SnK₂GeBr₆ (space group R3) by r2SCAN+rVV10 → formation enthalpy -1.20 eV per atom
WAg₃O₃F₃ (space group R3), p-type carriers by HSE06 with spin–orbit coupling → thermoelectric power at 900 K and a carrier density of 1e+18 cm⁻³ 806 uV/K, thermoelectric power at 900 K and a carrier density of 1e+19 cm⁻³ 607 uV/K, thermoelectric power at 900 K and a carrier density of 1e+20 cm⁻³ 409 uV/K, thermoelectric power at 900 K and a carrier density of 1e+21 cm⁻³ 210 uV/K
PbSnO₃–LaScO₃ heterointerface, coherently strained to (001)-oriented NdScO₃ by a dielectric-dependent hybrid with spin–orbit coupling → band offset VBM(PbSnO₃) − VBM(LaScO₃) 0.646 eV, theoretical band gap of PbSnO₃ 3.064 eV, theoretical band gap of LaScO₃ 6.184 eV
Tl₂O₂ClI (space group Pmm2), (001) biaxial strain, ε = +2.4% by HSE06+D3(BJ) → theoretical lowest direct bandgap 0.886 eV, E_strained − E_unstrained 9.337 meV per atom, ⟨σ_∥⟩ (tension positive) 2.825 GPa
BiSr₃As (space group Pmmn) by r2SCAN+rVV10 → vibrational free energy at 50 K 17 meV per atom, vibrational free energy at 100 K 9 meV per atom, vibrational free energy at 200 K -22 meV per atom, vibrational free energy at 298 K -64 meV per atom, vibrational free energy at 600 K -239 meV per atom, vibrational free energy at 1000 K -531 meV per atom
SnZrSe₄ (space group Imm2) by r2SCAN+rVV10 and r2SCAN → highest longitudinal piezoelectric constant e 0.56 C m⁻², piezoelectric coefficient d_33 maximized over crystal orientation 19.2 pC/N, largest shear component of the piezoelectric strain tensor 17.8 pC/N, abs(d_h) 16.8 pC/N, maximum longitudinal piezoelectric voltage coefficient g_33* 210 mV m/N, highest thickness coupling coefficient k_t² 11.3 %
AlAuAg₂ (space group C2/m) by r2SCAN meta-GGA → DOS at the Fermi level 0.24 per eV per atom
AuPdBa₃ (space group C2/m) by r2SCAN meta-GGA → formation enthalpy -0.56 eV per atom
Cm₃AsS₅Cl₂ (space group Cc) by r2SCAN meta-GGA → V_zz at the As nucleus -16.7 ×10²¹ V/m², η_Q(As) 0.06, magnitude of e²qQ/h at the As site 125 MHz, highest nuclear quadrupole resonance frequency of arsenic 62.7 MHz
AlCoTa (space group P-62m) by r2SCAN meta-GGA → tantalum 5d occupation number per atom 4.1, centroid of the occupied Ta 5d PDOS (E_F = 0) -2.88 eV, cobalt 3d occupation number per atom 7.9, centroid of the occupied Co 3d PDOS (E_F = 0) -2.45 eV, aluminum 3p occupation number per atom 2.4, centroid of the occupied Al 3p PDOS (E_F = 0) -3.75 eV
stannite-type SnCdCu₂Te₄, Sn 3d5/2 core level by HSE06 hybrid DFT → binding energy below the valence band edge 483.18 eV
BaCuPO₄Cl (space group P2₁2₁2₁) by HSE06 hybrid DFT → theoretical E_g 3.49 eV
Al₄ZnNi₂Zr (space group I4/mmm) by r2SCAN meta-GGA → single-crystal elastic constant C11 241 GPa, single-crystal elastic constant C12 63.3 GPa, single-crystal elastic constant C13 82.4 GPa, single-crystal elastic constant C33 227 GPa, single-crystal elastic constant C44 95.6 GPa, single-crystal elastic constant C66 87.6 GPa
C₃₂H₃₂N₂ (space group P-1) by r2SCAN+rVV10 → single-crystal elastic constant C11 18.7 GPa, single-crystal elastic constant C12 11.1 GPa, single-crystal elastic constant C13 11.7 GPa, single-crystal elastic constant C22 20.0 GPa, single-crystal elastic constant C23 13.9 GPa, single-crystal elastic constant C33 17.0 GPa
As₂S₅ (space group C2/c) by GW (G0W0@r2SCAN) → theoretical E_g 2.41 eV; vs experimental value: As2S5 (amorphous): optical gap = 2.2 eV (optical absorption edge)
ScAg₃Y₂Te₆ (space group C2/m) by r2SCAN+rVV10 → volume per atom 27.9 A^3/atom